DFT results

| Compound | Symmetry | Theory | Result |
|---|---|---|---|
| MnAgIn2Se2S2 | Fmm2 | PBEsol | cell volume (32 atoms) 806.5 Å³ |
| orthorhombic Ti2MnO4 | Pnnm | r2SCAN | cell volume 626.1 Å³; number of formula units Z 8 |